Calculated properties

Crystal; Symmetry; System; Method; Minimum optical phonon frequency ω_min at the Γ point (imaginary modes negative) [cm-1]
La3CuGe3; Imm2, #44; -1% equibiaxial strain in (001); GGA-PBEsol; 53.43